## C40 NbSi2 [P6222], Si migration by the interstitial mechanism, path: the easiest
r2SCAN on a learned potential's paths results
activation barrier for hopping: 0.53 eV

## TlCeP2S7 [P21/c, #14]
r2SCAN+rVV10 results
nearest-neighbour bond length d(P–S): 2.00 Å
nearest-neighbour bond length d(Ce–S): 2.91 Å
nearest-neighbour bond length d(Tl–S): 3.21 Å

## MgMnTe2(112) slab [P-4m2, #115]
r2SCAN+rVV10 results
E_surf: 0.49 J/m2

## Bi3InTe6 [Cmc21]
r2SCAN+rVV10 shifted to the HSE06 gap results
index of refraction along a at a wavelength of 589 nm: 4.96
refractive index n_b at 589 nm: 5.19
refractive index at 589 nm for light polarized along c: 5.41

## MoCrAl [I4mm]
DFT (r2SCAN) results
free-carrier plasma frequency: 2.45 eV
root-mean-square Fermi velocity: 3.60 ×10⁵ m/s
figure of merit ρ_0λ: 31.7 ×10⁻¹⁶ Ω m²
minimum plasma frequency: 2.02 eV
highest plasma frequency ω_p in any direction: 2.64 eV
ρ_0λ along the best axis: 30.2 ×10⁻¹⁶ Ω m²

## Sr2IrNbO6 [C2/m, #12]
r2SCAN + spin-orbit coupling results
remark: The undoped crystal's own electrons and holes change the coefficient by 10 μV/K or more up to 10¹⁸ per cm³ at 900 K, and the second set's often at heavier doping and lower temperature too. Those values hang on the gap, and on giving electrons and holes the same relaxation time. r2SCAN usually makes a gap too narrow. HSE06 gives these bands a gap of 2.55 eV
900 K conductivity-to-relaxation-time ratio (undoped): 0.0039 ×10¹⁸ per Ω m s

## Ba3Pt4In4 [Immm], (001) surface, ending in half a plane of BaPt2 over Ba
DFT (r2SCAN) results
mean in-plane tensile surface stress: 0.6 N/m

## Ni7Zn6Ge2 [Fd-3m]
DFT (r2SCAN) results
Ni 3d contribution to N(E_F) in states per eV per Ni atom: 0.53
Zn 3d contribution to N(E_F) in states per eV per Zn atom: 0.010
Ge 4s contribution to N(E_F) in states per eV per Ge atom: 0.046
Ge 4p contribution to N(E_F) in states per eV per Ge atom: 0.40

## GeTe [P212121, #19], sheet, 2-layer slab
rev-vdW-DF2 results
cleaving energy: 0.35 J/m2

## MoSe2 [P-6m2, #187], under an applied pressure of 1.5 GPa
rev-vdW-DF2 results
hole effective mass (harmonic mean over directions): 1.312 m0
optical transition energy (median): 3.599 eV
experimental value: MoSe2 (phase not stated): hole mass 0.67 m_e (monolayer, spin-resolved, lighter of two spin-split valence bands)

## BiPdSnO6 [P-31c, #163]
DFT (r2SCAN) results
nearest-neighbour bond length d(Pd–O): 1.99 Å
nearest-neighbour bond length d(Sn–O): 2.06 Å
nearest-neighbour bond length d(Bi–O): 2.26 Å

## film of Zr2N2S(0001) on Ge(111)
r2SCAN+rVV10 results
work per unit area to separate the interface into two free surfaces: 0.82 J/m2
shortest film–substrate distance: 2.02 Å
interface dipole barrier: -0.35 eV

## Nb3S2 [I4/mmm]
DFT (r2SCAN) results
plasma energy ħω_p: 4.2 eV
square root of the mean-square Fermi velocity: 0.55 ×10⁶ m/s
DOS at E_F summed over both spin channels: 0.40 per eV per atom
electron–phonon mass-enhancement parameter λ: 0.51
transport EPC parameter: 0.60
median phonon energy weighted by α_tr²F(ω)/ω: 20 meV

## Ta2Pt3Zn [P4/mmm]
DFT (r2SCAN) results
ΔE_f: -0.69 eV/atom

## CaNi2SiAs [I4mm, #107]
DFT (r2SCAN) results
per-atom electron population of the occupied Ni(3d) states: 8.9
Ni 3d-band center vs. E_F (occupied states): -2.17 eV
per-atom electron population of the occupied Si(3p) states: 3.2
Si 3p-band center vs. E_F (occupied states): -3.66 eV
per-atom electron population of the occupied As(4s) states: 1.7
As 4s-band center vs. E_F (occupied states): -11.99 eV

## TbAsSe [Pnma, #62]
DFT (r2SCAN) results
reflectance trough wavelength: 420 nm
dip reflectance: 32 %

## AgSb(SO4)2 [R-3]
DFT (r2SCAN) results
mean Bader charge on silver atoms: 0.81 e
mean Bader charge on antimony atoms: 2.19 e
mean Bader charge on sulfur atoms: 4.04 e
mean Bader charge on oxygen atoms: -1.38 e

## Ta2VC3 [C2/m, #12]
DFT (r2SCAN) results
calculated bandgap: 0.00 eV

## CaPb2UO6 [P21/c, #14]
r2SCAN + spin-orbit coupling results
Seebeck coefficient S of the undoped material at 900 K: 957 μV/K

## InBi/GaN(10-10) interface
DFT (r2SCAN) results
interface energy: 1.44 J/m2

## GaTe [R-3m, #166], uniaxial [11-20] strain of +1.5%, laterally clamped
r2SCAN+D3(BJ) results
minimum optical phonon frequency ω_min at the Γ point (imaginary modes negative): 48.21 cm^-1

## C11H10Br2O2 [P-1, #2]
r2SCAN+rVV10 shifted to the HSE06 gap results
n(0): 1.77
high-frequency dielectric constant: 3.15
refractive index at 589 nm: 1.81
long-wavelength birefringence: 0.263
refractive-index anisotropy at 589 nm: 0.293
Abbe number V_d: 29

## Cd2SnO4 [Pbam]
B3LYP results
calculated smallest direct gap: 2.23 eV

## Mg2AsP7 [P1]
DFT (r2SCAN) results
ΔE_f: -0.38 eV/atom